[hybrid DFT (HSE06)] c-indium oxide, Zn-C pair (ZnIn–CO): metastable charge-state transition level (3+/4+) referenced to the VBM = 0.49 eV, metastable charge-state transition level (3+/4+) under the CBM = 2.11 eV
[hybrid DFT (HSE06)] monoclinic ZrO2 (P21/c), Ga on Zr's site next to Ta on Zr's site (remark: some electrons of Ga_Zr–Ta_Zr(-3) may be the host's own): metastable charge-state transition level (3−/2−) referenced to the VBM = 5.15 eV, metastable charge-state transition level (3−/2−) under the CBM = 0.06 eV
[DFT (r2SCAN)] monoclinic hafnium oxide, Li interstitial (Li_{i}) (remark: some electrons of Li_i(-1) may be the host's own): metastable charge-state transition level (−/0) referenced to the VBM = 4.65 eV
[DFT (r2SCAN)] β-Ga2O3 (C2/m), S on O's site next to Si on Ga's site (remark: S_O–Si_Ga(+7) may not be converged; the host may rearrange around S_O–Si_Ga(+7)): metastable charge-state transition level (6+/7+) referenced to the VBM = -0.14 eV
[DFT (r2SCAN)] cubic calcium fluoride (Fm-3m, No. 225), H-vacancy pair (H_{i}–Vac_{Ca}): metastable charge-state transition level (2−/−) referenced to the VBM = 7.06 eV
[DFT (r2SCAN)] rutile tin dioxide (P4_2/mnm, No. 136), Sn vacancy defect (VSn) (remark: the host may rearrange around v_Sn(-1); v_Sn can rearrange into a lower defect): metastable charge-state transition level (2−/−) referenced to the VBM = 1.22 eV
[DFT (r2SCAN)] cubic Y2O3 (Ia-3), N on O's site next to a vacancy of Y: metastable charge-state transition level (3+/4+) referenced to the VBM = 0.23 eV, metastable charge-state transition level (2+/3+) referenced to the VBM = -0.21 eV, metastable charge-state transition level (−/0) referenced to the VBM = 2.61 eV, metastable charge-state transition level (2−/−) referenced to the VBM = 2.63 eV, metastable charge-state transition level (3−/2−) referenced to the VBM = 2.10 eV
[hybrid DFT (HSE06)] gallium nitride, F-F pair (F_{i}–F_{i}) (remark: the host may rearrange around F_i–F_i(0)): metastable charge-state transition level (−/0) referenced to the VBM = 1.43 eV, metastable charge-state transition level (−/0) under the CBM = 1.76 eV
[hybrid DFT (HSE06)] hafnon (hafnium silicate), vacancy-Ti pair (VHf–TiHf) (remark: Ti_Hf–v_Hf(-4) may not be converged): metastable charge-state transition level (4−/3−) referenced to the VBM = 1.84 eV, metastable charge-state transition level (4−/3−) under the CBM = 5.40 eV